crystal  symmetry  system  method  remark  result
triclinic SrBiO(AsO4)  P-1, triclinic  -  DFT (r2SCAN)  -  bulk modulus 42 GPa
Li2Mg2SbBi  P4mm  -  DD-r2SCANH  -  computed smallest direct gap 1.444 eV
Hf2(PO4)2(SO4)  Cc  -  DFT (r2SCAN)  -  strongest infrared line 1025 cm-1; strongest infrared line's intensity 2616 km/mol; total infrared intensity 19491 km/mol; highest polar longitudinal frequency 1278 cm-1
monoclinic ZrAuZn11  C2/m, monoclinic  -  DFT (r2SCAN)  -  elastic constant (C11) 162 GPa; elastic constant (C12) 76.9 GPa; elastic constant (C13) 83.9 GPa; elastic constant (C22) 181 GPa; elastic constant (C23) 83.3 GPa; elastic constant (C33) 176 GPa
orthorhombic TaO2F  Ima2, orthorhombic  substitutional vanadium on the Ta site, 1 of 8 replaced  hybrid DFT (HSE06)  doubtful: it includes the strain energy of another functional's geometry  substitution energy 2.6 eV
tetragonal La2TiNbGe2  P-4m2, tetragonal  +2% (001) biaxial strain  DFT (PBEsol)  -  lowest optical phonon at the zone centre (negative if imaginary) 73.28 cm⁻¹
triclinic C13H13F3N2O2  P-1, triclinic  -  r2SCAN+rVV10  -  electrons per atom (filled shells, N 2p) 3.5; band centre from the valence band top (filled shells, N 2p) -5.80 eV; electrons per atom (filled shells, F 2p) 5.1; band centre from the valence band top (filled shells, F 2p) -6.51 eV
tetragonal Ag3SbTe4  I-42m, tetragonal  -  DFT (r2SCAN)  -  density 5.972 g/cm³; mean distance to the nearest neighbour 2.775 Å; lattice constant a 6.460 Å; lattice constant c 12.73 Å; mean distance from the Ag site to its 4 nearest neighbours 2.781 Å
monoclinic In2Ga  C2/m, monoclinic  -  DFT (r2SCAN)  -  energy of formation 0.1 eV per atom
monoclinic LiLaC2N4  P2_1/m, monoclinic  Na_Li, 1 of 4 replaced  hybrid DFT (HSE06)  -  computed widest gap near the Fermi level 4.298 eV; computed gap between filled and empty levels 4.298 eV
NbVW2  F-43m  -  DFT (r2SCAN)  -  bulk modulus 248 GPa
Hg3Se2S  Cc  -  r2SCAN+rVV10  -  states at Fermi level with spin-orbit coupling 0.002 per eV per atom